r2SCAN predicts that Mn2FeAl in Pmmm has an absorption cross section per unit volume of a small sphere in water from 400 to 700 nm of 15 μm²/μm³ and an absorption cross section per unit volume of a small sphere in water from 700 to 1350 nm of 4.1 μm²/μm³. MACE-MPA-0 (machine-learned potential) predicts that TiFe2B4 in Immm (remark: without LO-TO splitting) has a highest Γ-point phonon frequency of 773 cm-1. r2SCAN with spin–orbit coupling gives CuIn2AsTe2 in I-4m2 (remark: The undoped crystal's own electrons and holes change the coefficient by 10 μV/K or more up to 10¹⁹ per cm³ at 300 K, up to 10¹⁹ at 600 K and up to 10²⁰ at 900 K, and the second set's often at heavier doping and lower temperature too. Those values, of which some even have their sign reversed, hang on the gap, and on giving electrons and holes the same relaxation time. r2SCAN usually makes a gap too narrow. HSE06 gives these bands a gap of 0.44 eV) an undoped electrical conductivity over relaxation time at 600 K of 0.85 ×10¹⁸ per Ω m s and an undoped electrical conductivity over relaxation time at 900 K of 1.8 ×10¹⁸ per Ω m s. r2SCAN+rVV10 gives cubic Pd3Sn(100) on cubic CaS(100) (remark: this method failed a lab check: work of separation) a work of separation of 1.32 J/m². r2SCAN predicts that K2GeBr4 in C2/m (in the K2SnBr4 lattice) has a lowest Γ-point phonon frequency excluding acoustic modes (imaginary reported as negative) of -86.80 cm-1. r2SCAN+rVV10 gives CsTaOCl4 in C2 a CBM effective mass of 2.50 m_e. r2SCAN gives ZrCoSi in Pnma a plasma energy ħω_p of 1.85 eV, a root-mean-square Fermi velocity of 2.08 ×10⁵ m/s, an electrical resistivity times electron MFP of 32.6 ×10⁻¹⁶ Ω m², a minimum plasma frequency of 1.80 eV, a highest plasma frequency ω_p in any direction of 1.88 eV and a ρλ product along the best axis of 31.0 ×10⁻¹⁶ Ω m². r2SCAN predicts that Y4Mg3Zn in P4/mmm has a μ_0M of 0.025 T and a spin polarization at E_F of 5 %. r2SCAN+rVV10 gives single-layer HfSe2 on a TaN(100) electrode an energy per unit area to separate the interface into unrelaxed slabs of 1.47 J/m², an interfacial spacing of 2.69 angstrom, a contact work function of 3.13 eV and a vacuum level (VL) shift due to the added sheet of 1.64 eV. r2SCAN predicts that KBaBiO4 in I4mm has a crystallographic density D_x of 6.21 g/cm3, an energy relative to competing phases of -24 meV per atom and an energy of cohesion of 4.20 eV per atom. vdW-DF-cx gives ZnIn2TiO6 in R3 a calculated smallest direct gap of 2.511 eV. PBE0 predicts that the V_Y–V_O center in cubic yttrium oxide has a trap level E_t − E_v (1-/2-) of 4.73 eV and a trap level E_t − E_v (2-/3-) of 5.80 eV. r2SCAN+rVV10 gives Rb3U3GeSe8 in R-3m an atomic volume of 32 Å3/atom. LDA gives neutral P_Cu (site 2 of 2) in Zr2Cu2GeSiP2 in P-4m2 (32 atoms per supercell) a density of states within about 0.4 eV of the Fermi energy of 0.276 states/eV per atom. r2SCAN+U shifted to the HSE06 gap predicts that Magnéli phase Ti6O11 in P-1 has a calculated E_onset − E_g of 0.11 eV, a direct absorption onset at α = 10 μm⁻¹ of 1.42 eV, a direct-transition absorption coefficient α(589 nm) of 16 per μm and a maximum theoretical PV efficiency for a 0.5-micrometer-thick absorber (direct absorption only) of 28.8 %. r2SCAN predicts that Mn2NiPt9 in P4/mmm has an average partial charge on manganese by Bader partitioning of 1.13 e, an average partial charge on nickel by Bader partitioning of 0.55 e and an average partial charge on platinum by Bader partitioning of -0.31 e. r2SCAN gives Ba3Pd4As4 in Pmmm a calculated bandgap of 0.0 eV. r2SCAN gives Mg6CoTe2 in P-62m a V_zz at the Co nucleus of 2.60 ×10²¹ V/m², an electric field gradient asymmetry η at the cobalt nucleus of 0.00, a magnitude of e²qQ/h at the Co site of 26.4 MHz, a position of the highest-frequency peak in the cobalt NQR spectrum of 5.67 MHz, a V_zz at the Te nucleus of -11.0 ×10²¹ V/m² and an electric field gradient asymmetry η at the tellurium nucleus of 0.00. r2SCAN gives V2MnB2 in P4/mbm an optical dielectric constant (real part, 633 nm) of 5.8 and an imaginary dielectric function ε_2(633 nm) of 27. r2SCAN gives MnFeGe in P-3m1 a coefficient of thermal expansion (CTE) in the a direction at room temperature of 11.6 ×10⁻⁶ K⁻¹, a thermal expansion coefficient along the b axis at room temperature of 11.6 ×10⁻⁶ K⁻¹ and a c-axis CTE at room temperature of 34.0 ×10⁻⁶ K⁻¹. r2SCAN+rVV10 gives the (20-1) surface of Ti2TeSe6 in C2/m (ending in 3 Se over Ti2Te) an outward relaxation of surface Se atoms relative to the slab center of 0.01 angstrom. r2SCAN predicts that CuGaOS in P2_1/c (remark: doubtful) has a hole effective mass (harmonic mean over directions) of 0.552 m_e. r2SCAN predicts that tungsten oxytetrafluoride in I4 has a Kurtz–Perry effective second-harmonic generation coefficient d_KP of 3.23 pm/V, a maximum second-order NLO coefficient d for co-polarized fundamental and SH waves of 6.45 pm/V and a nonlinear optical Miller delta δ_M of 0.690 pm/V. r2SCAN gives TaSnSb in Fddd a bare Drude plasma energy of 2.96 eV, a lowest of the three principal unscreened plasma energies of 2.51 eV, a lowest plasmon energy ħω_pl of 16.98 eV, a total solar absorptance of an opaque surface of 46 %, a luminous transmittance of a 10 nm thick film of 17 % and a width of the photon-energy range with hyperbolic dispersion of 0.00 eV. r2SCAN and r2SCAN+rVV10 gives MgCdTe2 in Pmn2_1 a static dielectric constant κ of 9. r2SCAN with spin–orbit coupling gives KNF6 in R-3m a valence-band spin splitting of 0.00 meV, a spin-splitting coefficient α_VB of 0.00 eV Å, a conduction-band spin splitting of 0.00 meV and a conduction-band spin-splitting coefficient α of 0.00 eV Å. PBEsol gives GdNiO2 in R-3m a density of states within about 0.2 eV of the Fermi energy of 1.260 states/eV per atom, an average Fermi velocity of 1.061 10⁵ m/s, a spin polarization near E_F of 100 % and a largest local magnetic moment (spin contribution) of 6.741 Bohr magnetons. r2SCAN predicts that MoNi2Pd in Pmmm has a V_zz at the Mo nucleus of 4.25 ×10²¹ V/m², an electric field gradient asymmetry η at the molybdenum nucleus of 0.12, a magnitude of e²qQ/h at the Mo site of 2.26 MHz, a position of the highest-frequency peak in the molybdenum NQR spectrum of 0.676 MHz, a V_zz at the Ni nucleus of -3.73 ×10²¹ V/m² and an electric field gradient asymmetry η at the nickel nucleus of 0.00. r2SCAN with HSE06 band edges gives Sb_Sn in KTP-type KSnO(PO4) (Wyck. 4a, frac. coords. 0.25 0.75 0.8, most defect-favoring growth limit) an E_f(q = +1, E_F = E_VBM) of -3.02 eV and an E_f(q = -1, E_F = E_VBM) of 5.11 eV. r2SCAN gives La3RhIn5 in P-62m an In 5s electron count per atom (filled states) of 1.1, a mean energy of the filled indium 5s states measured from the Fermi level of -5.66 eV, an In 5p electron count per atom (filled states) of 2.1 and a mean energy of the filled indium 5p states measured from the Fermi level of -2.17 eV. r2SCAN gives Y3PtAl5 in P-62m an Im ε_inter at ħω = 3 eV of 14 and an Im ε_inter at ħω = 5 eV of 8.1. r2SCAN predicts that Sm-type thulium has an Im ε_inter at ħω = 0.5 eV of 48, an Im ε_inter at ħω = 0.75 eV of 33, an Im ε_inter at ħω = 1 eV of 25, an Im ε_inter at ħω = 1.25 eV of 23, an Im ε_inter at ħω = 1.5 eV of 24 and an Im ε_inter at ħω = 2 eV of 19.